First-principles data

ordered Hf0.5Zr0.5Co [#225] / r2SCAN + SOC / spin magnetization μ₀M: 0.34 T
Cu3 Ni1 S4 [#121] / r2SCAN + SOC / spin magnetization μ₀M: 0.13 T
Ga2 Ni5 Pd1 [#55] / r2SCAN + SOC / spin magnetization μ₀M: 0.24 T
Co2 Nb1 Pd1 [#123] / r2SCAN + SOC / spin magnetization μ₀M: 0.20 T
Co5 Sc1 Ti4 [#123] / r2SCAN + SOC / spin magnetization μ₀M: 0.32 T
Cu1 Ni1 S4 [#15] / r2SCAN + SOC / spin magnetization μ₀M: 0.09 T
Cr1 Cu1 K2 Se4 [#70] / r2SCAN + SOC / spin magnetization μ₀M: 0.06 T
Co1 Ni2 [#139] / r2SCAN + SOC / spin magnetization μ₀M: 1.18 T
Cu1 Gd2 O14 S2 Te2 [#2] / r2SCAN + SOC / spin magnetization μ₀M: 0.61 T
Co2 Fe1 Mn1 P2 [#26] / r2SCAN + SOC / spin magnetization μ₀M: 0.90 T
Cr1 Fe1 Ga1 Mn1 [#119] / r2SCAN + SOC / spin magnetization μ₀M: 0.48 T
Cu9 Fe9 S16 [#111] / r2SCAN + SOC / spin magnetization μ₀M: 0.06 T
InCrSbO6 [P42nm] / r2SCAN + SOC / spin magnetization μ₀M: 0.23 T
F11 O1 V4 [#1] / r2SCAN + SOC / spin magnetization μ₀M: 0.41 T
Mn2Co2Pd2GaAl [P-4m2] / r2SCAN + SOC / spin magnetization μ₀M: 1.12 T
Cl6 Cu1 K1 V1 [#5] / r2SCAN + SOC / spin magnetization μ₀M: 0.05 T